Computed values

Q: What does r2SCAN meta-GGA give for ZrRhGa (space group Amm2, #38)?
A: The unit cell volume is 101.1 Å³ and the number of formula units Z is 2.